First-principles data

## Ba3Np2VO9 (Cc)
r2SCAN+U results
principal EFG component V_zz at the V site: -7.13 ×10²¹ V/m²
EFG asymmetry parameter η at the V site: 0.23
magnitude of the V quadrupole coupling constant: 8.97 MHz
frequency of the uppermost V NQR line: 1.91 MHz

## NaRh2(P2O7)2 (P-1)
DFT (r2SCAN) results
principal EFG component V_zz at the Na site: -1.82 ×10²¹ V/m²
EFG asymmetry parameter η at the Na site: 0.37
magnitude of the Na quadrupole coupling constant: 4.58 MHz
frequency of the uppermost Na NQR line: 2.34 MHz

## CsAcSnSe3 (P21/m)
r2SCAN+rVV10 results
principal EFG component V_zz at the Sn site: -12.3 ×10²¹ V/m²
EFG asymmetry parameter η at the Sn site: 0.09

## Zr3Al3Si2 (P-62m)
DFT (r2SCAN) results
principal EFG component V_zz at the Zr site: 3.66 ×10²¹ V/m²
EFG asymmetry parameter η at the Zr site: 0.28
magnitude of the Zr quadrupole coupling constant: 15.6 MHz
frequency of the uppermost Zr NQR line: 4.61 MHz
principal EFG component V_zz at the Al site: 1.38 ×10²¹ V/m²
EFG asymmetry parameter η at the Al site: 0.23

## La3Ru4Ga4 (I-43m)
DFT (r2SCAN) results
principal EFG component V_zz at the La site: -18.6 ×10²¹ V/m²
EFG asymmetry parameter η at the La site: 0.00
magnitude of the La quadrupole coupling constant: 92.4 MHz
frequency of the uppermost La NQR line: 19.8 MHz
principal EFG component V_zz at the Ru site: -5.52 ×10²¹ V/m²
EFG asymmetry parameter η at the Ru site: 0.00

## Ba3PdZn (P21/m)
DFT (r2SCAN) results
principal EFG component V_zz at the Pd site: 6.49 ×10²¹ V/m²
EFG asymmetry parameter η at the Pd site: 0.84
magnitude of the Pd quadrupole coupling constant: 104 MHz
frequency of the uppermost Pd NQR line: 28.1 MHz
principal EFG component V_zz at the Zn site: -3.63 ×10²¹ V/m²
EFG asymmetry parameter η at the Zn site: 0.51

## Ti2Sn (Pnma)
DFT (r2SCAN) results
principal EFG component V_zz at the Sn site: 8.28 ×10²¹ V/m²
EFG asymmetry parameter η at the Sn site: 0.21

## Pt3Sb2 (P-3m1)
DFT (r2SCAN) results
principal EFG component V_zz at the Sb site: 17.2 ×10²¹ V/m²
EFG asymmetry parameter η at the Sb site: 0.00
magnitude of the Sb quadrupole coupling constant: 226 MHz
frequency of the uppermost Sb NQR line: 67.8 MHz

## smithsonite (ZnCO3) (R-3c)
DFT (r2SCAN) results
principal EFG component V_zz at the O site: -12.2 ×10²¹ V/m²
EFG asymmetry parameter η at the O site: 0.99
magnitude of the O quadrupole coupling constant: 7.53 MHz
frequency of the uppermost O NQR line: 2.00 MHz

## Cs2W(O2)4 (P21/c)
DFT (r2SCAN) results
principal EFG component V_zz at the W site: -18.3 ×10²¹ V/m²
EFG asymmetry parameter η at the W site: 0.08

## K2BaPuO6 (P21/c)
DFT (r2SCAN) results
principal EFG component V_zz at the K site: -1.19 ×10²¹ V/m²
EFG asymmetry parameter η at the K site: 0.15
magnitude of the K quadrupole coupling constant: 1.74 MHz
frequency of the uppermost K NQR line: 0.871 MHz
principal EFG component V_zz at the Ba site: -4.12 ×10²¹ V/m²
EFG asymmetry parameter η at the Ba site: 0.71

## C14H14IN3O3S (P-1)
r2SCAN+rVV10 results
principal EFG component V_zz at the S site: 3.20 ×10²¹ V/m²
EFG asymmetry parameter η at the S site: 0.22
magnitude of the S quadrupole coupling constant: 5.36 MHz
frequency of the uppermost S NQR line: 2.70 MHz
principal EFG component V_zz at the I site: 181 ×10²¹ V/m²
EFG asymmetry parameter η at the I site: 0.03

## LaFeB (P4/nmm)
r2SCAN+rVV10 results
principal EFG component V_zz at the La site: -19.8 ×10²¹ V/m²
EFG asymmetry parameter η at the La site: 0.00
magnitude of the La quadrupole coupling constant: 98.7 MHz
frequency of the uppermost La NQR line: 21.1 MHz
principal EFG component V_zz at the Fe site: 0.43 ×10²¹ V/m²
EFG asymmetry parameter η at the Fe site: 0.00

## Y2Pt5Cu2Zn (P4/mbm)
DFT (r2SCAN) results
principal EFG component V_zz at the Zn site: -2.04 ×10²¹ V/m²
EFG asymmetry parameter η at the Zn site: 0.00
magnitude of the Zn quadrupole coupling constant: 6.00 MHz
frequency of the uppermost Zn NQR line: 1.80 MHz

## La4In5Ge2 (P2/m)
DFT (r2SCAN) results
principal EFG component V_zz at the Ge site: -10.0 ×10²¹ V/m²
EFG asymmetry parameter η at the Ge site: 0.30
magnitude of the Ge quadrupole coupling constant: 47.4 MHz
frequency of the uppermost Ge NQR line: 7.85 MHz

## NiRhCu6 (P4/mmm)
DFT (r2SCAN) results
principal EFG component V_zz at the Ni site: 0.75 ×10²¹ V/m²
EFG asymmetry parameter η at the Ni site: 0.00
magnitude of the Ni quadrupole coupling constant: 2.96 MHz
frequency of the uppermost Ni NQR line: 1.48 MHz
principal EFG component V_zz at the Rh site: -2.13 ×10²¹ V/m²
EFG asymmetry parameter η at the Rh site: 0.00